{"formula": "SrxCa1−xHfO3 (x = 0.5)/potassium tantalate heterojunction, pseudomorphic on KTaO3(001)", "xc": "a dielectric-dependent hybrid with spin–orbit coupling", "valence band offset (Sr0.5Ca0.5HfO3 relative to KTaO3) [eV]": -0.210, "calculated Eg(Sr0.5Ca0.5HfO3) [eV]": 6.439, "calculated Eg(KTaO3) [eV]": 3.775}
{"formula": "KxAg1−xNbO3 (x = 0.5)/potassium niobate heterojunction, pseudomorphic on K0.5Ag0.5NbO3(001)", "xc": "a dielectric-dependent hybrid with spin–orbit coupling", "valence band offset (K0.5Ag0.5NbO3 relative to KNbO3) [eV]": 0.275, "calculated Eg(K0.5Ag0.5NbO3) [eV]": 2.73, "calculated Eg(KNbO3) [eV]": 2.93}
{"formula": "β-(AlxIn1−x)2O3 (x = 0.75)/β-AlInxGa1−xO3 (x = 0.25) heterojunction, pseudomorphic on β-Al0.5Ga1.5O3(−201)", "xc": "a dielectric-dependent hybrid with spin–orbit coupling", "remark": "this method failed a lab check: barrier for holes", "valence band offset (β-Al1.5In0.5O3 relative to β-AlIn0.25Ga0.75O3) [eV]": 0.048}
{"formula": "β-(AlxGa1−x)2O3 (x = 0.625)/β-(InxGa1−x)2O3 (x = 0.125) heterojunction, pseudomorphic on β-Ga2O3(010)", "xc": "a dielectric-dependent hybrid with spin–orbit coupling", "remark": "this method failed a lab check: barrier for holes", "valence band offset (β-Al1.25Ga0.75O3 relative to β-In0.25Ga1.75O3) [eV]": -0.032}
{"formula": "AlAs/Ge on GaAs(110)", "xc": "HSE06 with spin–orbit coupling", "valence band offset (AlAs relative to Ge) [eV]": -1.258, "calculated Eg(AlAs) [eV]": 1.969, "calculated Eg(Ge) [eV]": 0.711, "observed": "the interface of Ge with AlAs: valence band offset = 0.95 eV (in size, amorphous Ge deposited on AlAs(110), photoemission)"}
{"formula": "calcium stannate/potassium tantalate heterojunction, pseudomorphic on CaSnO3(001)", "xc": "a dielectric-dependent hybrid with spin–orbit coupling", "valence band offset (CaSnO3 relative to KTaO3) [eV]": -0.584, "calculated Eg(CaSnO3) [eV]": 4.986, "calculated Eg(KTaO3) [eV]": 3.811}
{"formula": "AlxGa1−xN (x = 0.25)/AlxGa1−xN (x = 0.125) heterojunction, pseudomorphic on GaN(10−10)", "xc": "HSE06 with spin–orbit coupling", "remark": "this method failed a lab check: barrier for holes", "valence band offset (Al0.25Ga0.75N relative to Al0.125Ga0.875N) [eV]": -0.0586}
{"formula": "β-(AlxGa1−x)2O3 (x = 0.75)/β-AlGaO3 heterojunction, pseudomorphic on β-AlGaO3(−201)", "xc": "a dielectric-dependent hybrid with spin–orbit coupling", "remark": "this method failed a lab check: barrier for holes", "valence band offset (β-Al1.5Ga0.5O3 relative to β-AlGaO3) [eV]": -0.203}
{"formula": "zinc oxide/MgxZn1−xO (x = 0.125) heterojunction, pseudomorphic on Mg0.1875Zn0.8125O(0001)", "xc": "HSE06 with spin–orbit coupling", "remark": "this method failed a lab check: barrier for holes", "valence band offset (ZnO relative to Mg0.125Zn0.875O) [eV]": 0.103}
{"formula": "InxGa1−xAs (x = 0.4375)/MgS1−xSex (x = 0.375) heterojunction, pseudomorphic on InP(110)", "xc": "HSE06 with spin–orbit coupling", "valence band offset (In0.4375Ga0.5625As relative to MgS0.625Se0.375) [eV]": 1.954, "calculated Eg(In0.4375Ga0.5625As) [eV]": 0.601, "calculated Eg(MgS0.625Se0.375) [eV]": 3.582}
{"formula": "aluminum arsenide/germanium heterojunction, pseudomorphic on Ge(110)", "xc": "HSE06 with spin–orbit coupling", "valence band offset (AlAs relative to Ge) [eV]": -1.257, "calculated Eg(AlAs) [eV]": 1.967, "calculated Eg(Ge) [eV]": 0.716, "observed": "the interface of Ge with AlAs: valence band offset = 0.95 eV (in size, amorphous Ge deposited on AlAs(110), photoemission)"}
{"formula": "Al0.375Ga0.625P0.5Sb0.5/Al0.75Ga0.25As0.375Sb0.625 heterojunction, pseudomorphic on InP(001)", "xc": "HSE06 with spin–orbit coupling", "valence band offset (Al0.375Ga0.625P0.5Sb0.5 relative to Al0.75Ga0.25As0.375Sb0.625) [eV]": -0.082, "calculated Eg(Al0.375Ga0.625P0.5Sb0.5) [eV]": 1.253, "calculated Eg(Al0.75Ga0.25As0.375Sb0.625) [eV]": 1.409}
{"formula": "KNbxSb1−xO3 (x = 0.25)/calcium stannate heterojunction, pseudomorphic on LaGa0.75Lu0.25O3(001)", "xc": "a dielectric-dependent hybrid with spin–orbit coupling", "valence band offset (KNb0.25Sb0.75O3 relative to CaSnO3) [eV]": 0.366, "calculated Eg(KNb0.25Sb0.75O3) [eV]": 3.236, "calculated Eg(CaSnO3) [eV]": 4.930}
{"formula": "lead titanate/calcium stannate heterojunction, pseudomorphic on La0.5Y0.5GaO3(001)", "xc": "a dielectric-dependent hybrid with spin–orbit coupling", "valence band offset (PbTiO3 relative to CaSnO3) [eV]": 2.09, "calculated Eg(PbTiO3) [eV]": 2.26, "calculated Eg(CaSnO3) [eV]": 5.39}
{"formula": "KNbxSb1−xO3 (x = 0.25)/yttrium indium oxide heterojunction, pseudomorphic on YInO3(001)", "xc": "a dielectric-dependent hybrid with spin–orbit coupling", "valence band offset (KNb0.25Sb0.75O3 relative to YInO3) [eV]": -0.495, "calculated Eg(KNb0.25Sb0.75O3) [eV]": 2.913, "calculated Eg(YInO3) [eV]": 4.797}
{"formula": "zinc oxide/CdxZn1−xO (x = 0.25) heterojunction, pseudomorphic on In0.3125Ga0.6875N(0001)", "xc": "HSE06 with spin–orbit coupling", "remark": "this method failed a lab check: barrier for holes", "valence band offset (ZnO relative to Cd0.25Zn0.75O) [eV]": -0.102}
{"formula": "AlP1−xSbx (x = 0.4375)/MgS1−xTex (x = 0.375) heterojunction, pseudomorphic on InP(110)", "xc": "HSE06 with spin–orbit coupling", "valence band offset (AlP0.5625Sb0.4375 relative to MgS0.625Te0.375) [eV]": 1.16, "calculated Eg(AlP0.5625Sb0.4375) [eV]": 1.39, "calculated Eg(MgS0.625Te0.375) [eV]": 2.82}
{"formula": "In0.125Ga0.875As/MgS on GaAs(110)", "xc": "HSE06 with spin–orbit coupling", "valence band offset (In0.125Ga0.875As relative to MgS) [eV]": 2.727, "calculated Eg(In0.125Ga0.875As) [eV]": 1.108, "calculated Eg(MgS) [eV]": 4.532}
{"formula": "β-Al1.5In0.25Ga0.25O3/β-(AlxGa1−x)2O3 (x = 0.375) heterojunction, pseudomorphic on β-Al1.5In0.25Ga0.25O3(−201)", "xc": "a dielectric-dependent hybrid with spin–orbit coupling", "remark": "this method failed a lab check: barrier for holes", "valence band offset (β-Al1.5In0.25Ga0.25O3 relative to β-Al0.75Ga1.25O3) [eV]": -0.0125}
{"formula": "barium zirconate/Sr0.5Pb0.5Zr0.75Sn0.25O3 heterojunction, pseudomorphic on Sr0.5Pb0.5Zr0.75Sn0.25O3(001)", "xc": "a dielectric-dependent hybrid with spin–orbit coupling", "valence band offset (BaZrO3 relative to Sr0.5Pb0.5Zr0.75Sn0.25O3) [eV]": -1.091, "calculated Eg(BaZrO3) [eV]": 5.285, "calculated Eg(Sr0.5Pb0.5Zr0.75Sn0.25O3) [eV]": 4.372}
{"formula": "Al0.6875Ga0.3125P0.8125Sb0.1875/Zn0.75Cd0.25S0.625Se0.375 on Ge(110)", "xc": "HSE06 with spin–orbit coupling", "valence band offset (Al0.6875Ga0.3125P0.8125Sb0.1875 relative to Zn0.75Cd0.25S0.625Se0.375) [eV]": 0.955, "calculated Eg(Al0.6875Ga0.3125P0.8125Sb0.1875) [eV]": 1.668, "calculated Eg(Zn0.75Cd0.25S0.625Se0.375) [eV]": 2.364}
{"formula": "silver niobate/BaZrxTi1−xO3 (x = 0.5) heterojunction, pseudomorphic on PbHf0.75Ge0.25O3(001)", "xc": "a dielectric-dependent hybrid with spin–orbit coupling", "valence band offset (AgNbO3 relative to BaZr0.5Ti0.5O3) [eV]": 0.937, "calculated Eg(AgNbO3) [eV]": 2.20, "calculated Eg(BaZr0.5Ti0.5O3) [eV]": 4.10}
{"formula": "In0.1875Al0.25Ga0.5625N/AlxGa1−xN (x = 0.3125) heterojunction, pseudomorphic on GaN(0001)", "xc": "HSE06 with spin–orbit coupling", "remark": "this method failed a lab check: barrier for holes", "valence band offset (In0.1875Al0.25Ga0.5625N relative to Al0.3125Ga0.6875N) [eV]": 0.171}
{"formula": "barium stannate/Sr0.5Pb0.5Zr0.25Sn0.75O3 heterojunction, pseudomorphic on Sr0.5Pb0.5Zr0.25Sn0.75O3(001)", "xc": "a dielectric-dependent hybrid with spin–orbit coupling", "valence band offset (BaSnO3 relative to Sr0.5Pb0.5Zr0.25Sn0.75O3) [eV]": -1.052, "calculated Eg(BaSnO3) [eV]": 3.323, "calculated Eg(Sr0.5Pb0.5Zr0.25Sn0.75O3) [eV]": 4.327}
{"formula": "indium phosphide/In0.3125Al0.6875P0.5625Sb0.4375 heterojunction, pseudomorphic on InP(001)", "xc": "HSE06 with spin–orbit coupling", "valence band offset (InP relative to In0.3125Al0.6875P0.5625Sb0.4375) [eV]": -0.448, "calculated Eg(InP) [eV]": 1.384, "calculated Eg(In0.3125Al0.6875P0.5625Sb0.4375) [eV]": 1.467}
{"formula": "germanium/In0.25Al0.75As0.25P0.75 heterojunction, pseudomorphic on Ge(110)", "xc": "HSE06 with spin–orbit coupling", "valence band offset (Ge relative to In0.25Al0.75As0.25P0.75) [eV]": 1.357, "calculated Eg(Ge) [eV]": 0.716, "calculated Eg(In0.25Al0.75As0.25P0.75) [eV]": 2.055}
{"formula": "KTa0.75Nb0.25O3/PbHfO3 on PbHfO3(001)", "xc": "a dielectric-dependent hybrid with spin–orbit coupling", "valence band offset (KTa0.75Nb0.25O3 relative to PbHfO3) [eV]": -0.590, "calculated Eg(KTa0.75Nb0.25O3) [eV]": 3.20, "calculated Eg(PbHfO3) [eV]": 3.48}
{"formula": "BiAlO3/La0.5Bi0.5Al0.25Ga0.75O3 heterojunction, pseudomorphic on La0.5Bi0.5Al0.25Ga0.75O3(001)", "xc": "a dielectric-dependent hybrid with spin–orbit coupling", "valence band offset (BiAlO3 relative to La0.5Bi0.5Al0.25Ga0.75O3) [eV]": 0.243, "calculated Eg(BiAlO3) [eV]": 2.871, "calculated Eg(La0.5Bi0.5Al0.25Ga0.75O3) [eV]": 3.990}
{"formula": "lanthanum scandate/strontium stannate heterojunction, pseudomorphic on KTaO3(001)", "xc": "a dielectric-dependent hybrid with spin–orbit coupling", "valence band offset (LaScO3 relative to SrSnO3) [eV]": 0.716, "calculated Eg(LaScO3) [eV]": 6.200, "calculated Eg(SrSnO3) [eV]": 4.530}
{"formula": "La0.5Bi0.5LuO3/SrZrO3 on SrZrO3(001)", "xc": "a dielectric-dependent hybrid with spin–orbit coupling", "valence band offset (La0.5Bi0.5LuO3 relative to SrZrO3) [eV]": 1.223, "calculated Eg(La0.5Bi0.5LuO3) [eV]": 3.939, "calculated Eg(SrZrO3) [eV]": 5.925}
{"formula": "lead hafnate/BaSnxGe1−xO3 (x = 0.5) heterojunction, pseudomorphic on PbHf0.25Sn0.75O3(001)", "xc": "a dielectric-dependent hybrid with spin–orbit coupling", "valence band offset (PbHfO3 relative to BaSn0.5Ge0.5O3) [eV]": 0.863, "calculated Eg(PbHfO3) [eV]": 3.57, "calculated Eg(BaSn0.5Ge0.5O3) [eV]": 1.74}
{"formula": "SrHfxTi1−xO3 (x = 0.75)/KTaxNb1−xO3 (x = 0.25) heterojunction, pseudomorphic on KTa0.5Nb0.5O3(001)", "xc": "a dielectric-dependent hybrid with spin–orbit coupling", "valence band offset (SrHf0.75Ti0.25O3 relative to KTa0.25Nb0.75O3) [eV]": -0.211, "calculated Eg(SrHf0.75Ti0.25O3) [eV]": 4.915, "calculated Eg(KTa0.25Nb0.75O3) [eV]": 3.020}